## Mg3In2Al (Cmmm)
r2SCAN meta-GGA results
energy above hull: 36 meV/atom
cohesive energy: 2.33 eV/atom
states at Fermi level: 0.36 per eV per atom
unenhanced Sommerfeld coefficient: 5.10 mJ/(mol K²)
density: 4.27 g/cm³

## Nb6MoIr (#38)
r2SCAN meta-GGA results
energy above hull: 25 meV/atom
cohesive energy: 6.67 eV/atom
states at Fermi level: 0.51 per eV per atom
unenhanced Sommerfeld coefficient: 9.52 mJ/(mol K²)
density: 10.31 g/cm³
formation energy with spin-orbit coupling: -0.260 eV/atom

## Mg2Pt5In (#55)
r2SCAN meta-GGA results
energy above hull: 0.0 meV/atom
cohesive energy: 5.01 eV/atom
states at Fermi level: 0.36 per eV per atom
unenhanced Sommerfeld coefficient: 6.80 mJ/(mol K²)
density: 14.96 g/cm³
formation energy with spin-orbit coupling: -0.698 eV/atom

## PtAg6Au5 (#71)
r2SCAN meta-GGA results
energy above hull: 5 meV/atom
cohesive energy: 3.41 eV/atom
states at Fermi level: 0.23 per eV per atom
unenhanced Sommerfeld coefficient: 6.5 mJ/(mol K²)
density: 14.78 g/cm³
formation energy with spin-orbit coupling: -0.070 eV/atom

## CaCr2As2 (#139)
r2SCAN meta-GGA results
energy above hull: 36 meV/atom
cohesive energy: 3.61 eV/atom
states at Fermi level: 0.48 per eV per atom
unenhanced Sommerfeld coefficient: 5.70 mJ/(mol K²)
density: 5.03 g/cm³

## FePt2 (#189)
r2SCAN meta-GGA results
energy above hull: 41 meV/atom
cohesive energy: 5.61 eV/atom
states at Fermi level: 0.55 per eV per atom
unenhanced Sommerfeld coefficient: 3.93 mJ/(mol K²)
density: 17.08 g/cm³
formation energy with spin-orbit coupling: -0.247 eV/atom

## Sc2Ni2Au (#127)
r2SCAN meta-GGA results
energy above hull: 53 meV/atom
cohesive energy: 4.74 eV/atom
states at Fermi level: 0.72 per eV per atom
unenhanced Sommerfeld coefficient: 8.45 mJ/(mol K²)
density: 8.40 g/cm³
formation energy with spin-orbit coupling: -0.597 eV/atom

## BaPu4S8 (#12)
r2SCAN+rVV10 results
energy above hull: 116 meV/atom
cohesive energy: 5.16 eV/atom
states at Fermi level: 0.77 per eV per atom
unenhanced Sommerfeld coefficient: 23.5 mJ/(mol K²)
density: 5.47 g/cm³
formation energy with spin-orbit coupling: -1.969 eV/atom

## MoCr4Ga (#216)
r2SCAN meta-GGA results
energy above hull: 293 meV/atom
cohesive energy: 3.52 eV/atom
states at Fermi level: 0.56 per eV per atom
unenhanced Sommerfeld coefficient: 7.86 mJ/(mol K²)
density: 8.19 g/cm³

## Ti4Ir3Cu (#69)
r2SCAN meta-GGA results
energy above hull: 20 meV/atom
cohesive energy: 6.25 eV/atom
states at Fermi level: 0.70 per eV per atom
unenhanced Sommerfeld coefficient: 13.12 mJ/(mol K²)
density: 11.75 g/cm³
formation energy with spin-orbit coupling: -0.749 eV/atom

## MgFeNi2C (#123)
r2SCAN meta-GGA results
energy above hull: 85 meV/atom
cohesive energy: 4.69 eV/atom
states at Fermi level: 0.35 per eV per atom
unenhanced Sommerfeld coefficient: 4.20 mJ/(mol K²)
density: 6.28 g/cm³

## NdOsSi3 (#107)
r2SCAN meta-GGA results
remark: 4f levels left out
energy above hull: 17 meV/atom
states at Fermi level: 0.34 per eV per atom
unenhanced Sommerfeld coefficient: 4.05 mJ/(mol K²)
density: 7.78 g/cm³
formation energy with spin-orbit coupling: -0.644 eV/atom

## Y2NiAuGa4 (Amm2)
r2SCAN meta-GGA results
energy above hull: 49 meV/atom
cohesive energy: 4.16 eV/atom
states at Fermi level: 0.23 per eV per atom
unenhanced Sommerfeld coefficient: 4.40 mJ/(mol K²)
density: 8.21 g/cm³
formation energy with spin-orbit coupling: -0.708 eV/atom

## Ti2IrS6 (C2/m)
r2SCAN+rVV10 results
energy above hull: 71 meV/atom
cohesive energy: 5.10 eV/atom
states at Fermi level: 0.26 per eV per atom
unenhanced Sommerfeld coefficient: 5.40 mJ/(mol K²)
density: 4.66 g/cm³
formation energy with spin-orbit coupling: -1.117 eV/atom

## Sc3Ni2Au (#123)
r2SCAN meta-GGA results
energy above hull: 15 meV/atom
cohesive energy: 4.72 eV/atom
states at Fermi level: 0.69 per eV per atom
unenhanced Sommerfeld coefficient: 9.72 mJ/(mol K²)
density: 7.38 g/cm³
formation energy with spin-orbit coupling: -0.597 eV/atom

## BaRu2O8 (#12)
r2SCAN meta-GGA results
energy above hull: 100 meV/atom
cohesive energy: 4.66 eV/atom
states at Fermi level: 0.57 per eV per atom
unenhanced Sommerfeld coefficient: 14.9 mJ/(mol K²)
density: 4.31 g/cm³

## Sr2Ca3Ag4 (#14)
r2SCAN meta-GGA results
energy above hull: 0.0 meV/atom
cohesive energy: 2.65 eV/atom
states at Fermi level: 0.56 per eV per atom
unenhanced Sommerfeld coefficient: 11.97 mJ/(mol K²)
density: 4.47 g/cm³

## Zr5Ga2Se2 (#64)
r2SCAN meta-GGA results
energy above hull: 7 meV/atom
cohesive energy: 5.38 eV/atom
states at Fermi level: 0.35 per eV per atom
unenhanced Sommerfeld coefficient: 7.47 mJ/(mol K²)
density: 7.07 g/cm³

## NbAu2Zn (P4/mmm)
r2SCAN meta-GGA results
energy above hull: 15 meV/atom
cohesive energy: 3.88 eV/atom
states at Fermi level: 0.63 per eV per atom
unenhanced Sommerfeld coefficient: 5.92 mJ/(mol K²)
density: 13.89 g/cm³
formation energy with spin-orbit coupling: -0.214 eV/atom

## Cr6CN (#2)
r2SCAN meta-GGA results
energy above hull: 151 meV/atom
cohesive energy: 4.23 eV/atom
states at Fermi level: 0.26 per eV per atom
unenhanced Sommerfeld coefficient: 4.88 mJ/(mol K²)
density: 6.23 g/cm³

## MnFe3Al2 (Cmmm)
r2SCAN meta-GGA results
energy above hull: 66 meV/atom
cohesive energy: 4.23 eV/atom
states at Fermi level: 0.47 per eV per atom
unenhanced Sommerfeld coefficient: 6.66 mJ/(mol K²)
density: 6.04 g/cm³

## YSc2Au2 (#127)
r2SCAN meta-GGA results
energy above hull: 119 meV/atom
cohesive energy: 4.50 eV/atom
states at Fermi level: 1.23 per eV per atom
unenhanced Sommerfeld coefficient: 14.55 mJ/(mol K²)
density: 8.58 g/cm³
formation energy with spin-orbit coupling: -0.733 eV/atom

## Ca4AgAl3 (#25)
r2SCAN meta-GGA results
energy above hull: 50 meV/atom
cohesive energy: 3.00 eV/atom
states at Fermi level: 0.60 per eV per atom
unenhanced Sommerfeld coefficient: 11.28 mJ/(mol K²)
density: 2.62 g/cm³

## W3Al (Cmcm)
r2SCAN meta-GGA results
energy above hull: 78 meV/atom
cohesive energy: 6.88 eV/atom
states at Fermi level: 0.25 per eV per atom
unenhanced Sommerfeld coefficient: 2.36 mJ/(mol K²)
density: 15.45 g/cm³
formation energy with spin-orbit coupling: 0.002 eV/atom